DFT results

Compound, Space group, Functional, Remark, Result
L21 Co₂TiAl, -, revPBE, -, total magnetic moment 1.0 μB per formula unit
orthorhombic F7 Rb1 Y2, #65, r2SCAN, -, magnetic moment per formula unit 0.00 μB
tetragonal Au2 Ti1, #139, r2SCAN, -, total magnetic moment 0.00 μB/formula unit
trigonal La1 O6 Sb1 Zr1, #149, HSE06, -, magnetic moment per formula unit 0.00 μB
cubic F6 Na1 U1, #225, r2SCAN, the magnetic order is undecided, magnetic moment 1.00 μB per formula unit
triclinic C1 Cl6 F2 Ti1, #2, r²SCAN+rVV10, -, magnetic moment per formula unit 0.00 μB
tetragonal Co1 Ga2 Mg1 Rh4, #123, v2-sregTM, another spin order may be lower, net magnetic moment 2.61 μB/formula unit
hexagonal niobium disilicide, -, rev-vdW-DF2, -, magnetic moment per formula unit 0.00 μB
cubic cesium auride, #225, r2SCAN, -, net moment 0.00 μB/formula unit
KAgFe2Te4, P2, r2SCAN, -, total spin moment 0.00 μB per formula unit
Li4RuIrO6, C2, PBE, other calculations of this phase find no net moment, total magnetic moment 3.0 μB per formula unit
tetragonal Fe1 K2 O4 Sc1, #82, r²SCAN+rVV10, -, total spin moment 0.00 μB per formula unit
tetragonal Ba1 Fe2 O6 Pb1, #123, RPBE, -, magnetic moment 7.24 μB per formula unit
L21 Co₂FeGa, -, AM05, -, magnetic moment 5.01 μB per formula unit
Ti2O3, P-4m2, PBEsol, -, magnetic moment 0.00 μB per formula unit
Mn2MoGe, I4/mmm, r²SCAN+rVV10, -, magnetic moment 0.00 μB per formula unit